First-principles data

[DFT-r2SCAN] Ti2AuSn (space group P4/mmm): elastic stiffness constant C11 = 184 GPa, elastic stiffness constant C12 = 111 GPa, elastic stiffness constant C13 = 90.4 GPa, elastic stiffness constant C33 = 205 GPa, elastic stiffness constant C44 = 79.3 GPa, elastic stiffness constant C66 = 89.8 GPa
[DFT-r2SCAN] trigonal In2Zr4CO (space group P-3m1): elastic stiffness constant C11 = 223 GPa, elastic stiffness constant C12 = 71.3 GPa, elastic stiffness constant C13 = 94.8 GPa, elastic stiffness constant C33 = 214 GPa, elastic stiffness constant C44 = 71.9 GPa, elastic stiffness constant C14 = 12.0 GPa
[r2SCAN+U] triclinic BaCrB2O6 (space group P-1): elastic stiffness constant C11 = 260 GPa, elastic stiffness constant C12 = 91.2 GPa, elastic stiffness constant C13 = 85.9 GPa, elastic stiffness constant C22 = 261 GPa, elastic stiffness constant C23 = 72.1 GPa, elastic stiffness constant C33 = 86.8 GPa
[DFT-r2SCAN] tetragonal PtNi2Ti2 (space group P4/mbm): elastic stiffness constant C11 = 335 GPa, elastic stiffness constant C12 = 150 GPa, elastic stiffness constant C13 = 146 GPa, elastic stiffness constant C33 = 279 GPa, elastic stiffness constant C44 = 85.4 GPa, elastic stiffness constant C66 = 103 GPa